First-principles data

- Zr2HfIn3 intermetallic in P4/mmm, no. 123: r2SCAN+SOC conventional cell volume (Z = 1) 130.2 Å³, volume per atom 21.70 Å³
- Ir7Co in Fm-3m: HSE03 conventional cell volume 444.2 Å³, number of formula units Z 4
- lead manganese oxide (Pb2MnO3) in Immm, no. 71: r²SCAN (remark: not the ground state) volume of the conventional unit cell 186.4 Å³, number of atoms in the cell 12
- vanadium aluminum boride (V15AlB16) in Pmm2, no. 25: r²SCAN conventional cell volume (32 atoms) 288.0 Å³
- C10H10CuN2O4 in P-1: r2SCAN+rVV10 conventional cell volume 536.8 Å³, number of formula units Z 2
- potassium europium beryllium fluoride (KEuBeF6) in P21/m, no. 11: r²SCAN unit cell volume (18 atoms) 245.0 Å³, volume per atom 13.61 Å³
- cadmium arsenide (CdAs) in F-43m, no. 216: PET-MAD-S 1.6 (machine-learned potential) unit cell volume (8 atoms) 221.0 Å³
- tetragonal O3W in P4/nmm, no. 129: HSE unit cell volume 111.1 Å³, number of formula units Z 2
- gadolinium zinc silicide (GdZnSi) in I-4m2, no. 119: r²SCAN volume of the conventional unit cell 239.6 Å³, number of atoms in the cell 12
- cesium lead manganese bromide (Cs3PbMn2Br9) in P-3m1, no. 164: r2SCAN+U+rVV10 unit cell volume 508.4 Å³, number of atoms in the cell 15, volume per atom 33.89 Å³
- cadmium lead selenide (Cd5PbSe6) in P-3m1, no. 164: GGA-PBEsol cell volume V 277.0 Å³, number of atoms in the cell 12
- ScAgTe2 in P-3m1: vdW-DF2 volume of the unit cell 120.6 Å³, number of formula units Z 1, volume per atom 30.14 Å³